Simulation summary

When monoclinic TaNb3N4 [C2/m, No. 12] is calculated with r2SCAN, the N(E) within ~0.4 eV of E_F is 0.187 states/eV per atom and the ΔE relative to the Pmm2 configuration is -0.642 meV per atom.
We ran r²SCAN+U on monoclinic Ca2HfWO6 [P2_1/c, No. 14] and found that its E_f is -3.17 eV/atom.
When cubic Sc6Mg2CN [Fm-3m, No. 225] is calculated with r2SCAN, the E_f is -0.65 eV/atom.
We ran r²SCAN+rVV10 on KCuSbBr6 [C2] and found that its ΔE_hull is 60 meV per atom, its cohesive energy (E_coh) is 2.69 eV/atom, its density ρ is 3.97 g/cm³ and its spin-orbit-corrected formation energy per atom is -0.829 eV/atom.
When negative charge carriers (e⁻) in rhombohedral BaZr4(PO4)6 [R-3, No. 148] is calculated with r²SCAN with spin–orbit coupling (remark: The electrons are so heavy that they may hop rather than move in bands, which the calculation assumes), the Seebeck coefficient S at T = 300 K and doping concentration 1e+18 cm⁻³ is -683 μV K⁻¹, the Seebeck coefficient S at T = 300 K and doping concentration 1e+19 cm⁻³ is -485 μV K⁻¹ and the Seebeck coefficient S at T = 300 K and doping concentration 1e+20 cm⁻³ is -288 μV K⁻¹.
When aluminum antimonide (100) [F-43m] with a dititanium oxide (0001) [P-3m1] overlayer, fit 4 is calculated with r²SCAN+rVV10 (remark: this method failed a lab check: work of separation), the work of separation per unit area is 2.55 J/m^2.
When rhombohedral perovskite LaGaO3 is calculated with r²SCAN+U, the density ρ is 7.23 g/cm³ and the energy relative to competing phases is -15 meV per atom. Experiment gives LaGaO3 (perovskite, Pnma) a density of 7.208 g/cm³ (from unit-cell volume).
When CaCuO2 [P4/mmm] is calculated with r²SCAN shifted to the HSE06 gap, the ordinary refractive index at 589 nm is 3.08 and the c-axis refractive index at 589 nm is 1.98.
We ran r²SCAN-L on Heusler TiCo2Ga (+3% (001) biaxial strain) and found that its calculated energy band gap is 0.00 eV.
When CsNiI3 [P63/mmc] is calculated with r²SCAN+U+rVV10, the K/G is 2.32, the longitudinal sound velocity is 2.28 km/s, the shear wave velocity is 1.19 km/s, the average acoustic velocity is 1.33 km/s, the Debye temperature is 119 K and the minimum lattice thermal conductivity is 0.23 W/m·K.
We ran HSE06+D3 on LiBe5NOF12 [P1] and found that its E_f is -2.88 eV/atom.
We ran r²SCAN with HSE06 band edges on F vacancy in KHfS2F [P21/m] (in the growth that favours it most) (remark: further charges may be stable) and found that its charge-state +1 formation energy (E_F at the VB maximum) is -1.49 eV and its charge-state 0 formation energy (E_F at the VB maximum) is 1.18 eV.
We ran r²SCAN+rVV10 on tetragonal CsMnSb [P4/nmm, No. 129] and found that its ΔE_hull is 0.0 meV per atom, its cohesive energy (E_coh) is 2.88 eV/atom, its density ρ is 5.16 g/cm³ and its spin-orbit-corrected formation energy per atom is -0.539 eV/atom.
We ran HSE06 with spin–orbit coupling on rock-salt YN and found that its undoped conductivity σ divided by scattering time τ at 600 K is 0.00027 ×10¹⁸ per Ω m s and its undoped conductivity σ divided by scattering time τ at 900 K is 0.017 ×10¹⁸ per Ω m s.
When hexagonal Sr2IrAl3 [P6_3/mmc, No. 194] is calculated with r2SCAN, the Sr 4d PDOS at E_F (states/eV/Sr atom) is 0.41, the Ir 5d PDOS at E_F (states/eV/Ir atom) is 0.49 and the Al 3p PDOS at E_F (states/eV/Al atom) is 0.48.
When MoRh4Pt3 [I4/mmm] is calculated with r2SCAN, the D(E_F) with spin-orbit interaction is 0.91 per eV per atom.
We ran r²SCAN+U on tetragonal CaMnO3 [I4/mcm, No. 140] and found that its Mn quadrupolar coupling constant C_Q (absolute value) is 11.0 MHz and its highest ν_NQR(Mn) is 3.18 MHz.
When rhombohedral SrTaN2 [R-3m, No. 166] (fixed CaTaN2 cell) is calculated with r2SCAN, the N(E) within ~0.2 eV of E_F is 0.321 states/eV per atom and the average Fermi velocity is 6.000 10⁵ m/s.
We ran PET-MAD-S 1.6 (machine-learned potential) on ZrTiSi [P4/nmm] and found that its E_f is -0.82 eV/atom.
We ran r2SCAN on trigonal Sc3AsS2 [P-3m1, No. 164] and found that its interband contribution to ε_2 at 0.5 eV is 23, its interband contribution to ε_2 at 0.75 eV is 6.0, its interband contribution to ε_2 at 1 eV is 2.9, its interband contribution to ε_2 at 1.25 eV is 1.9, its interband contribution to ε_2 at 1.5 eV is 1.8 and its interband contribution to ε_2 at 2 eV is 3.5.
When ScTiOsO6 [P312] is calculated with r²SCAN+U, the elastic shear modulus is 89 GPa and the E is 231 GPa.
When orthorhombic Pd5Si3 [Pnma, No. 62] (spin-unpolarized) is calculated with r2SCAN, the density ρ is 8.92 g/cm³, the cohesive energy (E_coh) is 4.86 eV/atom and the D(E_F) is 0.337 per eV per atom.
We ran r2SCAN on the Cu 2p XPS peak of enargite-type Cu3SbS4 (reference: copper, in space group 225) and found that its Fermi-referenced E_B is 932.50 eV, its core-level binding energy shift is -0.20 eV, its initial-state CLS is -0.80 eV and its final-state contribution to the core-level shift is 0.60 eV.
We ran r²SCAN+rVV10 on gallium(II) sulfide (0001) [P6_3/mmc] with a titanium dioxide (100) [P4_2/mnm] overlayer and found that its work of separation per unit area is 0.260 J/m^2, its shortest interatomic distance across the interface is 3.13 angstrom and its interfacial dipole energy is 0.108 eV.
We ran r²SCAN+rVV10 on trigonal RbNaRhCl6 [P312, No. 149] and found that its average rhodium spin moment with its induced spin polarisation included is 1 Bohr magnetons.
When a (111)-oriented orthorhombic Ba8Sn3Sb4O24 surface [Cmmm, No. 65] is calculated with r2SCAN (remark: perhaps lowered by a distortion), the surface energy per unit area is 1.26 J/m^2.
We ran r2SCAN on Ba3LaPt2O9 [C2/c] and found that its mean atomic volume is 15.8 A^3/atom.
When Ba4SbSe2 [I41/amd] is calculated with r²SCAN+rVV10, the E_f is -1.75 eV/atom.
We ran r2SCAN on the 119Sn Mössbauer spectrum of TiNbSn [Cmcm] and found that its tin isomer shift referenced to SnO2 or CaSnO3 is 1.62 mm/s, its quadrupolar splitting for Sn is -0.46 mm/s, its electric field gradient V_zz at Sn is 5.16 ×10²¹ V/m² and its Sn quadrupolar asymmetry parameter η_Q is 0.70.
We ran PBE on cubic Au [Fm-3m, No. 225] and found that its polycrystalline shear modulus G is 18.5 GPa, its isotropic Young's modulus is 53.2 GPa, its Poisson's ratio (polycrystalline average) is 0.437, its elastic stiffness constant C11 is 155 GPa, its elastic stiffness constant C12 is 133 GPa and its elastic stiffness constant C13 is 133 GPa. When Au (Fm-3m) is measured, the shear modulus is 28 GPa (hard), the Young's modulus is 82.7 GPa (fcc), the Poisson's ratio is 0.44 (fcc), the C11 is 186 GPa (single crystal, 298 K, adiabatic) and the C12 is 157 GPa (single crystal, 298 K, adiabatic).
We ran PBEsol on triclinic K2SeSO5 [P1, No. 1] (remark: doubtful) and found that its hole eff. mass (directional harmonic avg.) is 7.663 m₀.
We ran r²SCAN+rVV10 on monoclinic Cs2SiS3 [C2/m, No. 12] (temp. 300 K) and found that its phonon thermal conductivity (κ_ph) is 0.65 W/m·K, its lattice thermal conductivity without isotope scattering is 0.66 W/m·K, its lattice thermal conductivity including grain-boundary scattering (100 nm grains) is 0.57 W/m·K, its thermal diffusivity due to phonons is 0.57 mm²/s, its constant-volume heat capacity is 1.15 MJ/(m³ K) and its anharmonic phonon line width in % of frequency (heat-capacity-weighted average) is 6.4.